Simulation summary

Calculations on PdCo$_{2}$Ta (space group P4/mmm, #123) with DFT-r2SCAN yield a unit cell volume (4 atoms) of 51.88 Å³.
With r2SCAN0, we obtain for γ-Ni$_{31}$Si$_{12}$ a cell volume V (Z = 1) of 457.1 Å³.
With DFT-r2SCAN, we obtain for Al$_{3}$InN$_{3}$Sb (space group P3m1, #156) a unit cell volume (8 atoms) of 128.3 Å³.
With r2SCAN+rVV10, we obtain for RbKPuBr6 (space group P-31c) a unit-cell volume of 716.6 Å³ and a number of atoms in the cell of 18.
With DFT-PBEsol, we obtain for AlGa$_{3}$P$_{2}$Sb$_{2}$ (space group Pmm2, #25) a volume of the unit cell (8 atoms) of 193.4 Å³.
Calculations on GaBe$_{2}$Si$_{2}$N$_{5}$ (space group P2$_{1}$, #4) with DFT-r2SCAN yield a conventional cell volume (Z = 2) of 178.2 Å³.
With DFT-PBEsol, we obtain for AgAlF$_{6}$ (space group R$\bar{3}$, #148) a unit cell volume (hexagonal axes) of 290.9 Å³ and a number of formula units Z of 3.
With MACE-MPA-0 (machine-learned potential), we obtain for GaIrSr$_{2}$O$_{6}$ (space group C2/m, #12) a unit cell volume of 248.5 Å³ and a number of formula units Z of 2.
Calculations on Au$_{2}$Sr$_{3}$ (space group R$\bar{3}$, #148) with DFT-r2SCAN yield a volume of the conventional unit cell (hexagonal axes) of 1494 Å³ and a number of atoms in the cell of 45.
With DFT (LDA), we obtain for C$_{2}$INO (space group P$\bar{1}$, #2) a conventional cell volume (10 atoms) of 188.0 Å³.
Calculations on Re$_{7}$Ti (space group P2/m, #10) with DFT-r2SCAN yield a volume of the unit cell (8 atoms) of 118.7 Å³.
Calculations on In2MoO5 (space group Cc) with r2SCAN+U yield a conventional cell volume of 408.6 Å³ and a number of atoms in the cell of 32.